Simulation summary

Formula	Symmetry	Functional	Bulk modulus B0 [GPa]
monoclinic GaAg₅	C2/m	r2SCAN	100